{"compound": "Ti₃Al₇", "space_group": "C2/m, monoclinic", "method": "PBEsol", "volume [A^3/atom]": 15.6}
{"compound": "BaSc₄Si₅O₁₇", "space_group": "P2₁/m, monoclinic", "method": "r²SCAN shifted to the HSE06 gap", "long-wavelength index of refraction": 1.75, "clamped-ion dielectric permittivity ε(∞)": 3.05, "RI at 589 nm": 1.77, "birefringence in the long-wavelength limit": 0.030, "589 nm birefringence": 0.032, "Vd": 58}
{"compound": "Cs₂ReFBr₅", "space_group": "I4mm, tetragonal", "system": "(100) surface, 11.2 Å thin film", "method": "HISS", "remark": "not the ground state", "calculated band gap [eV]": 3.44}
{"compound": "Ag₄In₂Ga₅", "space_group": "Immm, orthorhombic", "method": "r2SCAN", "interband ε2 at 3 eV": 8.4, "interband ε2 at 5 eV": 2.7}
{"compound": "NiCu₃", "space_group": "Cmmm, orthorhombic", "method": "r2SCAN", "SC transition temperature (mu star = 0.10) [K]": 0.00, "SC transition temperature (mu star = 0.16) [K]": 0.00}
{"compound": "C₁₀H₈CoN₂O₆V₂", "space_group": "P1̄, triclinic", "method": "r²SCAN+rVV10", "energy above the hull (EAH) [meV/atom]": 177, "cohesive energy [eV per atom]": 5.42, "D_calc [g/cc]": 2.16}
{"compound": "C₁₉H₁₄O₄", "space_group": "P1̄, triclinic", "method": "r²SCAN+rVV10", "electron effective mass for density of states calculations [m_e]": 11, "effective density of states in the conduction band at 300 K [cm⁻³]": 8.7e+20, "energy difference between the first and second conduction bands [eV]": 0.00, "mh [m_e]": 7.0, "valence band DOS mass [m_e]": 7.9, "effective density of states in the valence band at 300 K [cm⁻³]": 5.5e+20}
{"compound": "Y₅IrSe₄", "space_group": "I4/mmm, tetragonal", "method": "r2SCAN", "unscreened Drude ħω_p [eV]": 3.37, "minimum unscreened plasma energy over polarizations [eV]": 1.30, "position of the lowest plasmon resonance [eV]": 15.87, "solar absorptance of an opaque sample [%]": 53, "visible light transmittance of a 10 nm film [%]": 61, "hyperbolic window width [eV]": 0.00}
{"compound": "Ag2MnI6", "space_group": "Fm-3m", "method": "r2SCAN", "D_calc [g/cc]": 5.394, "mean nearest-neighbor separation [Å]": 2.930, "unit-cell edge length a [Å]": 10.83, "Ag-site bond length averaged over the 12 nearest neighbours [Å]": 3.830}
{"compound": "TlDyS₂", "space_group": "R3̄m, rhombohedral", "method": "r²SCAN+SOC", "S_undoped(900 K) with DOS scattering [uV/K]": 899}
{"compound": "AgP2", "space_group": "P21/c", "system": "holes", "method": "HSE06+SOC", "highest power factor normalised by the relaxation time at 300 K with a Seebeck coefficient of magnitude no less than 100 microvolts per K [×10¹⁰ W/(m K² s)]": 3.7, "highest power factor normalised by the relaxation time at 600 K with a Seebeck coefficient of magnitude no less than 100 microvolts per K [×10¹⁰ W/(m K² s)]": 25}
{"compound": "BaAl₂Se₂Te₂", "space_group": "Cccm, orthorhombic", "system": "-1% [100] uniaxial strain", "method": "HSE06", "calculated band gap [eV]": 2.93}
{"compound": "HfTiIr2", "space_group": "Cmcm", "method": "r2SCAN", "ρ × λ (worst axis) [×10⁻¹⁶ Ω m²]": 15.7}
{"compound": "Ag4SiO4", "space_group": "P42/n", "system": "holes", "method": "HSE06+SOC", "thermoelectric power (TEP) at 900 K with doping of 1e+18 per cubic centimetre [uV/K]": 720, "thermoelectric power (TEP) at 900 K with doping of 1e+19 per cubic centimetre [uV/K]": 522, "thermoelectric power (TEP) at 900 K with doping of 1e+20 per cubic centimetre [uV/K]": 326, "thermoelectric power (TEP) at 900 K with doping of 1e+21 per cubic centimetre [uV/K]": 142}
{"compound": "MnP-type ZrTe", "space_group": "Pnma", "method": "PBEsol+SOC", "electrical resistivity along the a axis at 300 K [micro-ohm cm]": 84, "b-axis resistivity at 300 K [micro-ohm cm]": 59, "electrical resistivity along the c axis at 300 K [micro-ohm cm]": 82}
{"compound": "Ni2PtGa", "space_group": "P4/mmm", "method": "r2SCAN", "interband ε2 at 3 eV": 12, "interband ε2 at 5 eV": 6.8}
{"compound": "Ba₂Cu₂PuS₅", "space_group": "C2/m, monoclinic", "method": "r2SCAN", "magnitude of the Pu spin magnetic moment with spin-orbit coupling [μB]": 3.97}
{"compound": "C7H13ClOPdS", "space_group": "P-1", "method": "r²SCAN+rVV10", "effective electron mass at 8° to the [11̄1] direction [m_e]": 3.4, "electron effective mass along a direction 19° from [100] [m_e]": 8.4, "effective electron mass at 10° to the [11̄1̄] direction [m_e]": 14}
{"compound": "SnS₂ (tin disulfide)", "space_group": "R3̄m, rhombohedral", "method": "r²SCAN+rVV10", "hole effective mass mh* in the (001) plane [m_e]": 2.4, "mh* (∥ c) [m_e]": 0.57}
{"compound": "U₂Co₃Al", "space_group": "P6₃/mmc, hexagonal", "method": "r2SCAN", "DOS at the Fermi level (SOC included) [per eV per atom]": 1.06}
{"compound": "Ti₁.₁₆₇V₃.₈₃₃Te₄", "space_group": "I4/m, tetragonal", "system": "configurationally random alloy", "method": "r2SCAN", "remark": "The cell didn't keep the structure that is given, since the atoms of one kind of site moved 0.19 Å together and it was strained by 4%, so its values are those of a distorted form", "mean magnitude of ms(V) inside atomic spheres [μB]": 1.94, "mean magnitude of ms(Ti) inside atomic spheres [μB]": 0.92}
{"compound": "MnAs₂S₄", "space_group": "C2/m, monoclinic", "method": "r²SCAN+rVV10", "energy above the hull (EAH) [meV/atom]": 30, "cohesive energy [eV per atom]": 3.54, "D_calc [g/cc]": 3.72}
{"compound": "kieserite-type MgSeO₄·H₂O", "space_group": "C2/c, monoclinic", "system": "holes", "method": "r²SCAN+SOC", "thermoelectric power (TEP) at 300 K with doping of 1e+18 per cubic centimetre [uV/K]": 661, "thermoelectric power (TEP) at 300 K with doping of 1e+19 per cubic centimetre [uV/K]": 463, "thermoelectric power (TEP) at 300 K with doping of 1e+20 per cubic centimetre [uV/K]": 271, "thermoelectric power (TEP) at 300 K with doping of 1e+21 per cubic centimetre [uV/K]": 119}
{"compound": "LuNi₂Si₂", "space_group": "I4/mmm, tetragonal", "system": "(103) surface, outermost layer Ni, subsurface Si", "method": "r2SCAN", "surface energy [J m⁻²]": 1.65}
{"compound": "ScAu₂Zn₂Ga", "space_group": "P3̄m1, trigonal", "method": "r2SCAN", "DOS at the Fermi level [per eV per atom]": 0.34}
{"compound": "CsEuVS₄", "space_group": "P2₁/m, monoclinic", "method": "HSE06", "calculated band gap [eV]": 1.26}
{"compound": "Y3Ag2Al7", "space_group": "R-3m", "system": "dilute Mn solute", "method": "r2SCAN", "remark": "it replaces Ag", "solution energy at the solubility limit [eV]": 0.28, "volume change [Å³ per solute atom]": -1.7, "solute magnetic moment [μB]": 3.6}
{"compound": "sinhalite (MgAlBO₄)", "system": "holes", "method": "HSE06+SOC", "thermoelectric power (TEP) at 300 K with doping of 1e+18 per cubic centimetre [uV/K]": 715, "thermoelectric power (TEP) at 300 K with doping of 1e+19 per cubic centimetre [uV/K]": 517, "thermoelectric power (TEP) at 300 K with doping of 1e+20 per cubic centimetre [uV/K]": 320, "thermoelectric power (TEP) at 300 K with doping of 1e+21 per cubic centimetre [uV/K]": 138}
{"compound": "HfPbS3Te", "space_group": "P3m1", "method": "rVV10", "lowest q = 0 optical phonon frequency ν_opt (minus sign if imaginary) [cm⁻¹]": 11.87}
{"compound": "K₂Mg₃Br₈", "space_group": "C2/m, monoclinic", "method": "r²SCAN+rVV10", "ΔEf [eV per atom]": -1.78}
{"compound": "monoclinic Li₂Co(SO₄)₂", "method": "r²SCAN+U", "energy above the hull (EAH) [meV/atom]": 0.0, "D_calc [g/cc]": 2.93}
{"compound": "Mg5Ni3", "space_group": "C2/c", "method": "r2SCAN", "DOS at the Fermi level [per eV per atom]": 0.42}